First-principles data

CsK3Cd2Sn2 in Pm was studied in r2SCAN, where its number of electrons in occupied 5p states per Cs atom equals 6.0, its mean energy of the filled cesium 5p states measured from the valence band edge equals -9.91 eV, its number of electrons in occupied 3p states per K atom equals 6.0, its mean energy of the filled potassium 3p states measured from the valence band edge equals -15.39 eV, its number of electrons in occupied 4d states per Cd atom equals 10 and its mean energy of the filled cadmium 4d states measured from the valence band edge equals -8.90 eV.

Within r2SCAN, BCd₃O₇P in Pna2₁ is found to have a number of electrons in occupied 2p states per O atom of 5.1 and a mean energy of the filled oxygen 2p states measured from the valence band edge of -2.86 eV.

F₆K₂V in C2/m was studied in r2SCAN+U, where its number of electrons in occupied 3p states per K atom equals 6.0, its mean energy of the filled potassium 3p states measured from the valence band edge equals -11.83 eV, its number of electrons in occupied 3d states per V atom equals 2.7, its mean energy of the filled vanadium 3d states measured from the valence band edge equals -4.27 eV, its number of electrons in occupied 2p states per F atom equals 5.6 and its mean energy of the filled fluorine 2p states measured from the valence band edge equals -4.09 eV.

Ag₂F₈Si in C2/m was studied in r2SCAN, where its number of electrons in occupied 4d states per Ag atom equals 9.3, its mean energy of the filled silver 4d states measured from the valence band edge equals -2.17 eV, its number of electrons in occupied 3p states per Si atom equals 0.6, its mean energy of the filled silicon 3p states measured from the valence band edge equals -5.40 eV, its number of electrons in occupied 2p states per F atom equals 5.6 and its mean energy of the filled fluorine 2p states measured from the valence band edge equals -3.20 eV.

CaGe2VO7 in C2 was studied in r2SCAN+U, where its number of electrons in occupied 2p states per O atom equals 5.0 and its mean energy of the filled oxygen 2p states measured from the valence band edge equals -3.34 eV.

CdO₁₂Pu₃Tl₄ in Im-3m was studied in r2SCAN+U, where its number of electrons in occupied 6s states per Tl atom equals 1.8, its mean energy of the filled thallium 6s states measured from the valence band edge equals -2.76 eV, its number of electrons in occupied 6p states per Tl atom equals 0.5, its mean energy of the filled thallium 6p states measured from the valence band edge equals -3.15 eV, its number of electrons in occupied 4d states per Cd atom equals 9.9 and its mean energy of the filled cadmium 4d states measured from the valence band edge equals -7.63 eV.

Within r2SCAN+rVV10, CdCl₆KY in P-31c is found to have a number of electrons in occupied 3p states per K atom of 6.0, a mean energy of the filled potassium 3p states measured from the valence band edge of -10.81 eV, a number of electrons in occupied 4d states per Y atom of 1.6, a number of electrons in occupied 4d states per Cd atom of 10, a mean energy of the filled cadmium 4d states measured from the valence band edge of -6.13 eV and a number of electrons in occupied 3p states per Cl atom of 5.6.

Within r2SCAN, B₂NbRh₅Sc₂ in P4/mbm is found to have a number of electrons in occupied 2p states per B atom of 2.5 and a boron 2p band centre (filled states only, Fermi level at zero) of -4.63 eV.

Cs₃In₃O₁₆P₄ in C2/c was studied in r2SCAN, where its number of electrons in occupied 3p states per P atom equals 1.1, its mean energy of the filled phosphorus 3p states measured from the valence band edge equals -4.75 eV, its number of electrons in occupied 2p states per O atom equals 5.0 and its mean energy of the filled oxygen 2p states measured from the valence band edge equals -2.51 eV.

Sc6Zn3Al in P21/m was studied in r2SCAN, where its number of electrons in occupied 3d states per Sc atom equals 2.0, its scandium 3d band centre (filled states only, Fermi level at zero) equals -1.36 eV, its number of electrons in occupied 3d states per Zn atom equals 9.9, its zinc 3d band centre (filled states only, Fermi level at zero) equals -7.19 eV, its number of electrons in occupied 3p states per Al atom equals 2.8 and its aluminum 3p band centre (filled states only, Fermi level at zero) equals -2.04 eV.

HfMg in P-3m1 was studied in r2SCAN, where its number of electrons in occupied 5d states per Hf atom equals 3.2 and its hafnium 5d band centre (filled states only, Fermi level at zero) equals -1.65 eV.

LaSbO₄ (lanthanum orthoantimonate) in P2₁/c was studied in r2SCAN, where its number of electrons in occupied 5p states per Sb atom equals 1.1, its mean energy of the filled antimony 5p states measured from the valence band edge equals -4.28 eV, its number of electrons in occupied 2p states per O atom equals 4.9 and its mean energy of the filled oxygen 2p states measured from the valence band edge equals -1.80 eV.

Br₄Cs₂I₂Pa in C2/m was studied in r2SCAN+rVV10, where its number of electrons in occupied 5p states per Cs atom equals 6.0, its mean energy of the filled cesium 5p states measured from the valence band edge equals -8.80 eV, its number of electrons in occupied 6d states per Pa atom equals 2.3, its number of electrons in occupied 5f states per Pa atom equals 1.8, its mean energy of the filled protactinium 5f states measured from the valence band edge equals -1.21 eV and its number of electrons in occupied 5p states per I atom equals 5.4.

ClF in P21/c was studied in r2SCAN+rVV10, where its number of electrons in occupied 3p states per Cl atom equals 4.5, its mean energy of the filled chlorine 3p states measured from the valence band edge equals -2.36 eV, its number of electrons in occupied 2p states per F atom equals 5.1 and its mean energy of the filled fluorine 2p states measured from the valence band edge equals -3.98 eV.

Ba₂La₃Si₇ in P-62m was studied in r2SCAN, where its number of electrons in occupied 5p states per Ba atom equals 5.9, its barium 5p band centre (filled states only, Fermi level at zero) equals -13.69 eV, its number of electrons in occupied 5d states per La atom equals 2.3, its lanthanum 5d band centre (filled states only, Fermi level at zero) equals -2.35 eV, its number of electrons in occupied 4f states per La atom equals 0.2 and its lanthanum 4f band centre (filled states only, Fermi level at zero) equals -1.76 eV.

Within r2SCAN, Lu₂Ru₃Si₅ in P4/mnc is found to have a number of electrons in occupied 3p states per Si atom of 2.7 and a silicon 3p band centre (filled states only, Fermi level at zero) of -4.16 eV.

Ge₆Mg₄Pt₇ in Im-3m was studied in r2SCAN, where its number of electrons in occupied 5d states per Pt atom equals 9.0, its platinum 5d band centre (filled states only, Fermi level at zero) equals -4.35 eV, its number of electrons in occupied 4s states per Ge atom equals 1.5, its germanium 4s band centre (filled states only, Fermi level at zero) equals -9.59 eV, its number of electrons in occupied 4p states per Ge atom equals 3.1 and its germanium 4p band centre (filled states only, Fermi level at zero) equals -4.51 eV.

LaNi2Si in R-3m was studied in r2SCAN, where its number of electrons in occupied 3p states per Si atom equals 3.2 and its silicon 3p band centre (filled states only, Fermi level at zero) equals -3.51 eV.

Within r2SCAN, Ge₂LaMg₄ in P4₂/mnm is found to have a number of electrons in occupied 5d states per La atom of 2.4, a lanthanum 5d band centre (filled states only, Fermi level at zero) of -2.16 eV, a number of electrons in occupied 4f states per La atom of 0.2, a lanthanum 4f band centre (filled states only, Fermi level at zero) of -1.59 eV, a number of electrons in occupied 4s states per Ge atom of 1.6 and a germanium 4s band centre (filled states only, Fermi level at zero) of -8.77 eV.

Within r2SCAN, In₃Rh₃Sn in R-3m is found to have a number of electrons in occupied 5s states per Sn atom of 1.2, a tin 5s band centre (filled states only, Fermi level at zero) of -8.52 eV, a number of electrons in occupied 5p states per Sn atom of 2.5 and a tin 5p band centre (filled states only, Fermi level at zero) of -4.14 eV.

K₂O₉Si₃Sn in R3 was studied in r2SCAN, where its number of electrons in occupied 3p states per Si atom equals 0.9, its mean energy of the filled silicon 3p states measured from the valence band edge equals -4.06 eV, its number of electrons in occupied 2p states per O atom equals 5.2 and its mean energy of the filled oxygen 2p states measured from the valence band edge equals -2.27 eV.

Within r2SCAN, AgLaPt in Cmcm is found to have a number of electrons in occupied 4d states per Ag atom of 9.8 and a silver 4d band centre (filled states only, Fermi level at zero) of -4.67 eV.

Ag₂La₃Zn₃ in Cmcm was studied in r2SCAN, where its number of electrons in occupied 3d states per Zn atom equals 9.9 and its zinc 3d band centre (filled states only, Fermi level at zero) equals -7.33 eV.

Within r2SCAN+rVV10, BrCl₃PdRb₂ in Amm2 is found to have a number of electrons in occupied 3p states per Cl atom of 5.6 and a mean energy of the filled chlorine 3p states measured from the valence band edge of -2.27 eV.

Cs2TcICl5 in I4mm was studied in r2SCAN+rVV10, where its number of electrons in occupied 3p states per Cl atom equals 5.5 and its mean energy of the filled chlorine 3p states measured from the valence band edge equals -2.31 eV.

Within r2SCAN, Mn₂MoP₄W in P-6m2 is found to have a number of electrons in occupied 3p states per P atom of 3.6 and a phosphorus 3p band centre (filled states only, Fermi level at zero) of -4.69 eV.

Within r2SCAN, SnTaZr in P4/nmm is found to have a number of electrons in occupied 5p states per Sn atom of 3.0 and a tin 5p band centre (filled states only, Fermi level at zero) of -3.05 eV.

Within r2SCAN, Cu₄La₃Si₄ in Immm is found to have a number of electrons in occupied 5d states per La atom of 2.3, a lanthanum 5d band centre (filled states only, Fermi level at zero) of -2.41 eV, a number of electrons in occupied 4f states per La atom of 0.2, a lanthanum 4f band centre (filled states only, Fermi level at zero) of -1.87 eV, a number of electrons in occupied 3d states per Cu atom of 9.7 and a copper 3d band centre (filled states only, Fermi level at zero) of -3.40 eV.

Within r2SCAN+U, F₆KNp in P-31c is found to have a number of electrons in occupied 2p states per F atom of 5.4 and a mean energy of the filled fluorine 2p states measured from the valence band edge of -3.22 eV.

Within r2SCAN, MgOSc₃ in Cm is found to have a number of electrons in occupied 3d states per Sc atom of 1.9, a scandium 3d band centre (filled states only, Fermi level at zero) of -1.37 eV, a number of electrons in occupied 2p states per O atom of 4.9 and an oxygen 2p band centre (filled states only, Fermi level at zero) of -6.34 eV.

Cu4ScS4 in I-42m was studied in r2SCAN, where its number of electrons in occupied 3d states per Cu atom equals 9.7, its copper 3d band centre (filled states only, Fermi level at zero) equals -2.04 eV, its number of electrons in occupied 3d states per Sc atom equals 2.0, its number of electrons in occupied 3p states per S atom equals 4.9 and its sulfur 3p band centre (filled states only, Fermi level at zero) equals -3.60 eV.

AgCl₆Rb₂Y in P2₁/c was studied in r2SCAN+rVV10, where its number of electrons in occupied 4p states per Rb atom equals 6.0, its mean energy of the filled rubidium 4p states measured from the valence band edge equals -9.40 eV, its number of electrons in occupied 4d states per Ag atom equals 9.9, its mean energy of the filled silver 4d states measured from the valence band edge equals -1.41 eV, its number of electrons in occupied 4d states per Y atom equals 1.7 and its number of electrons in occupied 3p states per Cl atom equals 5.6.